Crystal, Space group, Case, Functional, Remark, Zero phonon line (electron capture at charge 0) [eV], Relaxation energy (electron capture at charge 0) [eV], Mean phonon energy (electron capture at charge 0) [meV], Lower bound on the Huang Rhys factor (electron capture at charge 0), Emission peak if radiative (electron capture at charge 0) [eV]
Sr2Zr3O8, #12, "Al substituting for Zr (AlZr), site 2a at 0 0 0", r2SCAN with HSE06 band edges, further charges may be stable, 4.10, 1.41, 60, 23.5, 2.68